Computed values

| crystal | space group | system | functional | remark | electron band mass [mₑ] |
|---|---|---|---|---|---|
| K2Ga2As3 | P21/c | +2.25% uniaxial strain along [100], other dimensions held | DFT (r2SCAN) | - | 0.19 |
| Rb2KUBr6 | C2/m | - | r2SCAN+U | - | 0.67 |
| Rb4RhGeCl12 | P4/mmm, no. 123 | - | r2SCAN+rVV10 | - | 10.00 |
| LiYPaS4 | Imma | - | r2SCAN+rVV10 | - | 1.00 |
| actinium(III) oxide | P-3m1, no. 164 | biaxially strained by -3% in the (0001) plane, cell otherwise fixed | hybrid DFT (HSE06) | doubtful | 0.84 |
| Fr2EuH4 | I4/mmm, no. 139 | - | r2SCAN+rVV10 | - | 0.57 |
| hexagonal YGaO3 | P63cm, no. 185 | - | DFT (r2SCAN) | - | 0.41 |
| AcAuSbH | P3m1, no. 156 | - | DFT (r2SCAN) | - | 0.31 |
| SrSnSe2 | Pmc21, no. 26 | - | TASK | - | 0.19 |
| Rb3La2CeS6 | C2/m, no. 12 | - | r2SCAN+rVV10 | - | 1.00 |
| C4Cl3CoO4Pb | R3, no. 146 | keeping the C4Cl3CoO4Ge lattice | HSE06+D3 | - | 2.44 |
| BiZn2ScO6 | R3 | - | DFT (r2SCAN) | - | 0.39 |
| silver indium diselenide | P42/m, no. 84 | uniaxial strain ε = -0.5% along [100] | HLE17 | - | 0.55 |
| LaY3O6 | C2, no. 5 | - | DFT (r2SCAN) | - | 0.65 |
| Sm2As4O9 | P-1, no. 2 | - | DFT (r2SCAN) | - | 2.00 |
| α-Bi2SeO5 | - | - | r2SCAN+D3(BJ) | doubtful | 0.75 |
| LiZnN | F-43m | - | DFT (r2SCAN) | - | 0.16 |
| K4YNp3S8 | R-3m, no. 166 | - | r2SCAN+rVV10 | - | 0.46 |
| K3YAc2O6 | C2/m | - | DFT (r2SCAN) | - | 0.47 |
| LaAg2SbSe4 | Imma | - | r2SCAN+rVV10 | - | 0.23 |
| NaLiMgTe2 | I-4m2 | - | DFT (r2SCAN) | - | 0.21 |
| AgSiF5 | C2/c, no. 15 | - | DFT (r2SCAN) | - | 0.64 |
| Ag2SnF6 | P-31m | - | DFT (r2SCAN) | - | 0.48 |
| ZrAs8O18 | C2/c, no. 15 | - | DFT (r2SCAN) | - | 1.90 |
| Rb4SnO3 | Cc | - | r2SCAN+rVV10 | - | 2.00 |
| calcium metatantalate | C2/m, no. 12 | - | DFT (r2SCAN) | - | 1.30 |
| Ba5Ta2O9Cl2 | P63/mmc | - | DFT (r2SCAN) | - | 0.75 |
| Ag(AsF6)2 | P-1 | - | r2SCAN+rVV10 | - | 13.00 |
| MgCdZn2O4 | Pmm2, no. 25 | - | rVV10 | - | 0.15 |
| Bi2Se2Te | R3m, no. 160 | two-dimensional crystal, layer number N = 1 | r2SCAN+D3(BJ) | - | 0.12 |
| CsCu(SO4)2 | P-1 | - | DFT (r2SCAN) | - | 28.00 |
| Sr3ZnAl4O10 | Pca21, no. 29 | - | DFT (r2SCAN) | - | 0.44 |